When rhombohedral SrCa8Sb6 [#148] is calculated with r2SCAN+rVV10, the m_e* in the ab plane is 0.70 m0 and the electron effective mass along [001] is 0.81 m0.
We ran r2SCAN+rVV10 on monoclinic CsCu2Mn3Te6 [#12] and found that its Mn spin moment magnitude (with SOC) is 4.11 μB and its total spin moment M_spin with spin–orbit coupling (SOC) is 12.16 μB per formula unit.
We ran HSE06 hybrid DFT on the hexagonal YAuSi (11-20) surface [#186] (film 4.3 angstroms in thickness) and found that its surface ionization potential is 4.4 eV.
We ran r2SCAN+rVV10 on monoclinic CdZn2Se3 [#9] and found that its mean vibrational wavenumber of the Cd sublattice is 103 cm^-1, its mean vibrational wavenumber of the Zn sublattice is 146 cm^-1 and its mean vibrational wavenumber of the Se sublattice is 158 cm^-1.